Simulation summary

Compound; Symmetry; Case; Theory; Remark; Phonon thermal conductivity κph in the direction where it is highest, from the Boltzmann equation with r2SCAN+U at 300 K [W/mK]; Orientation-averaged κph at 300 K with all elements monoisotopic (Boltzmann transport, r2SCAN with a Hubbard U correction) [W/mK]; κph,a (300 K, r2SCAN+U BTE) [W/mK]; r2SCAN+U phonon thermal conductivity in the b direction at 300 K from the Boltzmann transport equation [W/mK]; r²SCAN+U Boltzmann transport lattice thermal conductivity κ_lat along [001] at 300 K [W/mK]
langbeinite-type Cs2Ni2Mo3O12; -; temperature: 300; r2SCAN+U; without scattering by spins; 0.89; 0.89; 0.89; 0.89; 0.89
Ni3V2O8; Cmce, no. 64; temperature: 300; r2SCAN+U+rVV10; without scattering by spins; 15.20; 14.03; 14.71; 11.79; 15.20